compound, symmetry, method, energy difference ΔE with respect to the Cmmm ordered configuration [meV per atom]
Ba3CaTe2Se2, Pm, DFT-HSE06, -37.84